Computed values

Q: What does r2SCAN+rVV10 with HSE06 band edges give for interstitial H in Cs3Al2Sb3 in P21/m (in the growth that favours it most)?
A: The formation energy with Fermi level at valence band top (charge +1) is 0.62 eV and the formation energy with Fermi level at valence band top (charge -1) is 2.05 eV.

Task: estimate the r2SCAN with HSE06 band edges result for Mg on Lu's site in fergusonite LuNbO4 in C2/c (in the growth that favours it most).
Answer: formation energy with Fermi level at valence band top (charge -1) 3.19 eV

Q: What does r2SCAN with HSE06 band edges give for a Zr_La center in LaAgOTe in P4/nmm, No. 129 (under the most favorable growth conditions for the defect)?
A: The formation energy with Fermi level at valence band top (charge +1) is 0.29 eV and the formation energy with Fermi level at valence band top (charge -1) is 3.74 eV.

Task: estimate the r2SCAN with HSE06 band edges result for interstitial H in Y2Hf2O5Se2 in I4/mmm (in the growth that favours it most).
Answer: formation energy with Fermi level at valence band top (charge +1) 0.78 eV and formation energy with Fermi level at valence band top (charge -1) 2.96 eV

Task: estimate the r2SCAN+rVV10 with HSE06 band edges result for a Ga_Ge center in MgGeTe₂ in R3̄m, No. 166 (under the most favorable growth conditions for the defect) (remark: further charges may be stable).
Answer: formation energy with Fermi level at valence band top (charge +1) 0.16 eV, formation energy with Fermi level at valence band top (charge 0) 0.48 eV and formation energy with Fermi level at valence band top (charge -1) 0.76 eV

Task: estimate the r2SCAN with HSE06 band edges result for a Cl_O center in Ruddlesden–Popper Sr₃Ti₂O₇ (site 4e, (x, y, z) = (0, 0, 0.31), μ limit with the lowest defect E_form) (remark: further charges may be stable).
Answer: formation energy with Fermi level at valence band top (charge +1) -2.36 eV

Q: What does r2SCAN with HSE06 band edges give for a Hᵢ center in BiCdS₂Br in C2/m, No. 12 (under the most favorable growth conditions for the defect) (remark: further charges may be stable)?
A: The formation energy with Fermi level at valence band top (charge +1) is -0.28 eV, the formation energy with Fermi level at valence band top (charge 0) is 1.95 eV and the formation energy with Fermi level at valence band top (charge -1) is 4.08 eV.

Q: What does r2SCAN with HSE06 band edges give for a F_S center in Y₂OS₂ in P2₁/c, No. 14 (site 4e, (x, y, z) = (0.18, 0.63, 0.58), μ limit with the lowest defect E_form)?
A: The formation energy with Fermi level at valence band top (charge +1) is -1.78 eV and the formation energy with Fermi level at valence band top (charge 0) is 1.70 eV.

Task: estimate the r2SCAN with HSE06 band edges result for an As_Se center in AgCu₂PSe₄ in I4̄2m, No. 121 (under the most favorable growth conditions for the defect).
Answer: formation energy with Fermi level at valence band top (charge +1) 1.78 eV, formation energy with Fermi level at valence band top (charge 0) 1.02 eV and formation energy with Fermi level at valence band top (charge -1) 1.76 eV

Q: What does r2SCAN with HSE06 band edges give for an Agᵢ center in monoclinic AgSbS₂ in C2/c, No. 15 (under the most favorable growth conditions for the defect)?
A: The formation energy with Fermi level at valence band top (charge +1) is -0.37 eV, the formation energy with Fermi level at valence band top (charge 0) is 1.46 eV and the formation energy with Fermi level at valence band top (charge -1) is 2.57 eV.

Task: estimate the r2SCAN with HSE06 band edges result for an In_Cu center in SrCuInS₃ in P2₁/m, No. 11 (under the most favorable growth conditions for the defect).
Answer: formation energy with Fermi level at valence band top (charge +2) 0.16 eV, formation energy with Fermi level at valence band top (charge 0) 2.42 eV, formation energy with Fermi level at valence band top (charge -1) 4.23 eV, formation energy with Fermi level at valence band top (charge -2) 5.78 eV and formation energy with Fermi level at valence band top (charge -3) 8.06 eV

Task: estimate the r2SCAN+rVV10 with HSE06 band edges result for a Nd_Hg center in HgCd₂S₃ in Cmc2₁, No. 36 (under the most favorable growth conditions for the defect).
Answer: formation energy with Fermi level at valence band top (charge +1) -0.06 eV and formation energy with Fermi level at valence band top (charge 0) 1.53 eV

Task: estimate the r2SCAN with HSE06 band edges result for a Fe_Ga center in GaAl₃N₄ in Pmn2₁, No. 31 (under the most favorable growth conditions for the defect).
Answer: formation energy with Fermi level at valence band top (charge +1) 0.63 eV, formation energy with Fermi level at valence band top (charge 0) 1.39 eV, formation energy with Fermi level at valence band top (charge -1) 4.96 eV and formation energy with Fermi level at valence band top (charge -2) 10.45 eV

Q: What does r2SCAN with HSE06 band edges give for an In_Al center in Cu₂InAlSe₄ in I4̄2m, No. 121 (under the most favorable growth conditions for the defect)?
A: The formation energy with Fermi level at valence band top (charge 0) is 0.08 eV.

Q: What does r2SCAN+rVV10 with HSE06 band edges give for a V_P center in Ba₂P₂Se₆ in P2₁/c, No. 14 (under the most favorable growth conditions for the defect)?
A: The formation energy with Fermi level at valence band top (charge +3) is 0.19 eV, the formation energy with Fermi level at valence band top (charge +2) is 0.29 eV, the formation energy with Fermi level at valence band top (charge +1) is -0.08 eV, the formation energy with Fermi level at valence band top (charge 0) is 1.78 eV and the formation energy with Fermi level at valence band top (charge -1) is 3.36 eV.

Task: estimate the r2SCAN with HSE06 band edges result for Hf vacancy in monoclinic HfO2 in P21/c (in the growth that favours it most) (remark: further charges may be stable).
Answer: formation energy with Fermi level at valence band top (charge +1) 6.08 eV, formation energy with Fermi level at valence band top (charge 0) 6.67 eV, formation energy with Fermi level at valence band top (charge -1) 8.52 eV, formation energy with Fermi level at valence band top (charge -2) 10.45 eV, formation energy with Fermi level at valence band top (charge -3) 11.94 eV and formation energy with Fermi level at valence band top (charge -4) 14.04 eV

Q: What does r2SCAN with HSE06 band edges give for a Ni_Si center in orthorhombic Ba₂SiO₄ (under the most favorable growth conditions for the defect)?
A: The formation energy with Fermi level at valence band top (charge -4) is 18.54 eV.

Q: What does r2SCAN with HSE06 band edges give for a V_Te center in Cu₂CdGeTeS₃ in Cm, No. 8 (under the most favorable growth conditions for the defect) (remark: further charges may be stable)?
A: The formation energy with Fermi level at valence band top (charge 0) is 1.35 eV.

Q: What does r2SCAN with HSE06 band edges give for substitutional Er on the Ag site in Ag₂MgSiSe₃S in Cm (growth conditions giving the lowest defect formation energy) (remark: further charges may be stable)?
A: The formation energy with Fermi level at valence band top (charge +2) is 0.54 eV, the formation energy with Fermi level at valence band top (charge +1) is 2.00 eV and the formation energy with Fermi level at valence band top (charge 0) is 2.99 eV.

Q: What does r2SCAN with HSE06 band edges give for a Li_Zn center in Ca₂CuZn₂P₃ in P6₃/mmc, No. 194 (under the most favorable growth conditions for the defect) (remark: Its formation energy is below zero at every Fermi level, so either the crystal takes up this defect in bulk, or a competing phase that would limit it isn't listed)?
A: The formation energy with Fermi level at valence band top (charge 0) is -0.36 eV and the formation energy with Fermi level at valence band top (charge -1) is -0.35 eV.

Task: estimate the r2SCAN with HSE06 band edges result for O vacancy in Na3VO4·3H2O in R3 (site 3a at 0 0 0.81, in the growth that favours it most) (remark: further charges may be stable).
Answer: formation energy with Fermi level at valence band top (charge +1) 0.01 eV and formation energy with Fermi level at valence band top (charge 0) 3.68 eV

Q: What does r2SCAN+rVV10 with HSE06 band edges give for In on Cd's site in Ag2CdSnSe2S2 in Fmm2 (in the growth that favours it most)?
A: The formation energy with Fermi level at valence band top (charge +1) is -0.10 eV and the formation energy with Fermi level at valence band top (charge 0) is 0.79 eV.

Task: estimate the r2SCAN with HSE06 band edges result for a P_Si center in Bi₂SiO₅ in Cmc2₁, No. 36 (under the most favorable growth conditions for the defect).
Answer: formation energy with Fermi level at valence band top (charge +1) -1.76 eV and formation energy with Fermi level at valence band top (charge -1) 5.75 eV

Q: What does r2SCAN with HSE06 band edges give for an O_S center in AgAlP₂S₆ in Fdd2, No. 43 (16b site (0.03, 0.27, 0.66), under growth conditions most favorable to the defect) (remark: further charges may be stable)?
A: The formation energy with Fermi level at valence band top (charge 0) is 0.71 eV.

Task: estimate the r2SCAN+rVV10 with HSE06 band edges result for Li on Cd's site in CdZnTe2 in P3m1 (in the growth that favours it most).
Answer: formation energy with Fermi level at valence band top (charge 0) 0.71 eV and formation energy with Fermi level at valence band top (charge -1) 0.79 eV

Task: estimate the r2SCAN with HSE06 band edges result for a Cr_Ge center in zinc-blende GeSi (under the most favorable growth conditions for the defect).
Answer: formation energy with Fermi level at valence band top (charge 0) 3.07 eV, formation energy with Fermi level at valence band top (charge -1) 3.75 eV and formation energy with Fermi level at valence band top (charge -2) 5.06 eV

Q: What does r2SCAN with HSE06 band edges give for an Al_Si center in Zn₂SiO₄ phase III (under the most favorable growth conditions for the defect) (remark: further charges may be stable)?
A: The formation energy with Fermi level at valence band top (charge 0) is 2.07 eV and the formation energy with Fermi level at valence band top (charge -1) is 4.00 eV.

Task: estimate the r2SCAN+rVV10 with HSE06 band edges result for a Mg_Al center in Sr₃Al₂As₄ in C2/c, No. 15 (under the most favorable growth conditions for the defect) (remark: further charges may be stable).
Answer: formation energy with Fermi level at valence band top (charge 0) 0.85 eV and formation energy with Fermi level at valence band top (charge -1) 0.87 eV

Task: estimate the r2SCAN+rVV10 with HSE06 band edges result for a Tb_Te center in Te₂SO₇ in Pmn2₁, No. 31 (under the most favorable growth conditions for the defect).
Answer: formation energy with Fermi level at valence band top (charge -1) 3.05 eV

Q: What does r2SCAN+rVV10 with HSE06 band edges give for an Alᵢ center in Mg₂Al₂S₅ in P3̄m1, No. 164 (under the most favorable growth conditions for the defect) (remark: further charges may be stable)?
A: The formation energy with Fermi level at valence band top (charge +3) is -3.22 eV, the formation energy with Fermi level at valence band top (charge +2) is -1.65 eV and the formation energy with Fermi level at valence band top (charge +1) is -0.32 eV.

Q: What does r2SCAN+rVV10 with HSE06 band edges give for a Zr_Sc center in ScInTe₃ in Cmc2₁, No. 36 (under the most favorable growth conditions for the defect)?
A: The formation energy with Fermi level at valence band top (charge +1) is 0.09 eV and the formation energy with Fermi level at valence band top (charge 0) is 0.98 eV.

Q: What does r2SCAN with HSE06 band edges give for Si on Al's site in Ga2AlN3 in Imm2 (in the growth that favours it most)?
A: The formation energy with Fermi level at valence band top (charge +1) is -2.45 eV and the formation energy with Fermi level at valence band top (charge 0) is 1.28 eV.